DFT results

monoclinic Zr₂Nb₂C₃ in No. 12 / HISS / unit cell volume: 189.1 Å³ / number of atoms in the cell: 14 / volume per atom: 13.51 Å³
monoclinic Cs₃Pb₂NpSe₆ in No. 12 / r2SCAN+rVV10 / cell volume (Z = 2): 812.9 Å³
hexagonal Hf₃ZrIn₂C₂ in No. 187 / PET-OMat-S (machine-learned potential) / unit-cell volume: 287.3 Å³ / number of atoms in the cell: 16
hexagonal ruthenium(III) iodide in No. 193 / DFT (LDA) / unit-cell volume: 239.1 Å³ / number of atoms in the cell: 8
cotunnite strontium fluoride / DFT (LDA) / volume of the conventional unit cell (Z = 4): 165.2 Å³
orthorhombic LuNi in No. 62 / r2SCAN+D3 / conventional cell volume: 144.7 Å³ / number of atoms in the cell: 8 / volume per atom: 18.09 Å³
monoclinic Ba₃In₂As₄ in No. 15 / r2SCAN+rVV10 / cell volume: 1154 Å³ / number of atoms in the cell: 36
In4GaPAs4 in Imm2 / DFT-HSE06 / cell volume V: 534.9 Å³ / number of formula units Z: 2
SnSi5Ge8 in Cm / DFT-r2SCAN / cell volume: 628.6 Å³ / number of formula units Z: 2
rhombohedral magnesium germanium nitride in No. 160 / PET-MAD-S 1.6 (machine-learned potential) / cell volume V (hexagonal axes, Z = 3): 143.3 Å³
BeMg4SSe4 in R3m / PET-OMat-S (machine-learned potential) / conventional cell volume (hexagonal axes): 726.3 Å³ / number of formula units Z: 3
Mn5Si3-type Zr₅Si₃ in No. 193 / MACE-MPA-0 (a learned potential that was trained on PBE), at its own relaxed structure and not DFT's / unit cell volume (Z = 2): 304.8 Å³
monoclinic SnGeSi₁₀ in No. 6 / DFT-r2SCAN / unit cell volume: 256.1 Å³ / number of formula units Z: 1
Hg2Cd3SeS4 in I-4m2 / r2SCAN+rVV10 / cell volume (20 atoms): 518.0 Å³
Hf3Rh2PdGaAl2 in Amm2 / DFT-r2SCAN / unit cell volume: 303.5 Å³ / number of atoms in the cell: 18 / volume per atom: 16.86 Å³
cubic Ba₂CoWO₆ in No. 225 / DFT (LDA) / unit cell volume: 498.4 Å³ / number of atoms in the cell: 40 / volume per atom: 12.46 Å³
Sb4TeSe2 in R-3m / r2SCAN+D4 / cell volume V (hexagonal axes, Z = 3): 624.5 Å³
trigonal lutetium fluoride in No. 164 / DFT-PBEsol / unit cell volume: 55.15 Å³ / number of formula units Z: 1
tetragonal Sr₂HfSe₄ in No. 139 / DFT-HSE06 / unit cell volume: 410.2 Å³ / number of atoms in the cell: 14
tetragonal CuPtAl₆ in No. 123 / PET-OMat-S (machine-learned potential) / unit-cell volume: 120.5 Å³ / number of formula units Z: 1 / volume per atom: 15.06 Å³
tetragonal Hf₃TiCN₃ in No. 123 / DFT-r2SCAN / cell volume: 90.79 Å³ / number of atoms in the cell: 8 / volume per atom: 11.35 Å³
tetragonal Fe₄Co₃ in No. 139 / EAM (force field) / volume of the conventional unit cell (Z = 2): 159.8 Å³ / volume per atom: 11.42 Å³
orthorhombic TaNbAsP in No. 44 / DFT-PBE / unit cell volume: 134.2 Å³ / number of formula units Z: 2
monoclinic GdIBr₂ in No. 12 / rev-vdW-DF2 / unit-cell volume: 612.3 Å³ / number of formula units Z: 4